crystal  symmetry  case  theory  remark  result
Y2Te3  R-3m  interstitial Y  r²SCAN+rVV10 with HSE06 band edges  further charges may be stable  ZPL energy for electron capture by the +3 charge state 0.90 eV; Franck–Condon shift for electron capture at charge +3 0.12 eV; PL band maximum ħω_max for radiative capture of a CBM electron in charge state +3 0.78 eV; emission linewidth at 300 K for electron capture by the +3 charge state 0.19 eV
monoclinic Y₃ONS₂  C2/m, no. 12  Y-site Mg (Mg_Y), 4i site at (0.2, 0, 0.67)  r²SCAN with HSE06 band edges  further charges may be stable  ZPL energy for electron capture by the 0 charge state 2.43 eV; Franck–Condon shift for electron capture at charge 0 0.63 eV; avg. phonon energy (e⁻ capture at q = 0) 41 meV; lower-bound estimate of the Huang–Rhys parameter S for electron trapping in charge state 0 15.1; classical barrier for nonradiative electron capture in the 0 charge state 1.31 eV; PL band maximum ħω_max for radiative capture of a CBM electron in charge state 0 1.81 eV
orthorhombic Sr2Si  Pnma  Al on Si's site  r²SCAN with HSE06 band edges  -  zero-phonon line energy E_ZPL for capture of a hole by the defect with charge -1 0.60 eV; Franck-Condon shift dFC for capture of a hole by a center of charge -1 0.17 eV; mean phonon energy ħω for hole capture at q = -1 18 meV; lower-bound estimate of the Huang–Rhys parameter S for hole trapping in charge state -1 9.5; classical hole capture barrier (q = -1) 0.26 eV; luminescence band maximum for radiative capture of a hole by the defect with charge -1 0.42 eV
triclinic Li₂W₂O₇  P1̄, no. 2  W-site Nb (Nb_W), 2i site at (0.19, 0.95, 0.84)  r²SCAN with HSE06 band edges  -  ZPL energy for electron capture by the 0 charge state 3.48 eV; Franck–Condon shift for electron capture at charge 0 1.36 eV; avg. phonon energy (e⁻ capture at q = 0) 61 meV; lower-bound estimate of the Huang–Rhys parameter S for electron trapping in charge state 0 22.2; classical barrier for nonradiative electron capture in the 0 charge state 0.82 eV; PL band maximum ħω_max for radiative capture of a CBM electron in charge state 0 2.11 eV
cubic Mg₄P₆N₁₂S  I4̄3m, no. 217  N on the S site (N_S)  r²SCAN with HSE06 band edges  -  ZPL energy for electron capture by the 0 charge state 4.57 eV; Franck–Condon shift for electron capture at charge 0 1.22 eV; avg. phonon energy (e⁻ capture at q = 0) 46 meV; lower-bound estimate of the Huang–Rhys parameter S for electron trapping in charge state 0 26.6; classical barrier for nonradiative electron capture in the 0 charge state 2.31 eV; PL band maximum ħω_max for radiative capture of a CBM electron in charge state 0 3.35 eV
orthorhombic Ta₃N₅  -  Ta-site Mo (Mo_Ta), site (0, 0.13, 0.56), multiplicity 8, Wyckoff letter f  hybrid DFT (HSE06)  -  zero-phonon line energy E_ZPL for capture of a hole by the defect with charge 0 1.69 eV; Franck-Condon shift dFC for capture of a hole by a center of charge 0 0.62 eV; mean phonon energy ħω for hole capture at q = 0 68 meV; lower-bound estimate of the Huang–Rhys parameter S for hole trapping in charge state 0 9.2; classical hole capture barrier (q = 0) 0.46 eV; luminescence band maximum for radiative capture of a hole by the defect with charge 0 1.07 eV
ZnIn2SnP4  I-42m  Fe on Sn's site  r²SCAN with HSE06 band edges  -  ZPL energy for electron capture by the 0 charge state 1.17 eV; Franck–Condon shift for electron capture at charge 0 0.11 eV; PL band maximum ħω_max for radiative capture of a CBM electron in charge state 0 1.06 eV; emission linewidth at 300 K for electron capture by the 0 charge state 0.18 eV
m-ZrO₂  -  Zr-site Nb (Nb_Zr)  r²SCAN with HSE06 band edges  -  zero-phonon line energy E_ZPL for capture of a hole by the defect with charge 0 3.78 eV; Franck-Condon shift dFC for capture of a hole by a center of charge 0 0.81 eV; mean phonon energy ħω for hole capture at q = 0 79 meV; lower-bound estimate of the Huang–Rhys parameter S for hole trapping in charge state 0 10.2; classical hole capture barrier (q = 0) 2.74 eV; luminescence band maximum for radiative capture of a hole by the defect with charge 0 2.97 eV
tetragonal SnF₄  I4/mmm, no. 139  F-site O (O_F), 4c site (0, 0.5, 0)  r²SCAN+rVV10 with HSE06 band edges  further charges may be stable  zero-phonon line energy E_ZPL for capture of a hole by the defect with charge -1 3.41 eV; Franck-Condon shift dFC for capture of a hole by a center of charge -1 1.64 eV; mean phonon energy ħω for hole capture at q = -1 39 meV; lower-bound estimate of the Huang–Rhys parameter S for hole trapping in charge state -1 41.5; classical hole capture barrier (q = -1) 0.48 eV; luminescence band maximum for radiative capture of a hole by the defect with charge -1 1.77 eV
monoclinic Ba₂ZnO₃  C2/c, no. 15  O-site N (N_O), atomic position 4e: 0, 0.41, 0.25  r²SCAN with HSE06 band edges  -  ZPL energy for electron capture by the 0 charge state 2.32 eV; Franck–Condon shift for electron capture at charge 0 0.70 eV; avg. phonon energy (e⁻ capture at q = 0) 45 meV; lower-bound estimate of the Huang–Rhys parameter S for electron trapping in charge state 0 15.5; classical barrier for nonradiative electron capture in the 0 charge state 0.95 eV; PL band maximum ħω_max for radiative capture of a CBM electron in charge state 0 1.63 eV
orthorhombic WMoS₄  Amm2, no. 38  Mo vacancy defect (Vac_Mo)  r²SCAN+rVV10 with HSE06 band edges  further charges may be stable  zero-phonon line energy E_ZPL for capture of a hole by the defect with charge -2 0.87 eV; Franck-Condon shift dFC for capture of a hole by a center of charge -2 0.05 eV; luminescence band maximum for radiative capture of a hole by the defect with charge -2 0.82 eV; emission bandwidth at 300 K for hole capture by a center of charge -2 0.12 eV
monoclinic Sb₂S₃  C2/m, no. 12  native Sb interstitial (Sbᵢ)  r²SCAN+rVV10 with HSE06 band edges  further charges may be stable  ZPL energy for electron capture by the +2 charge state 1.18 eV; Franck–Condon shift for electron capture at charge +2 0.98 eV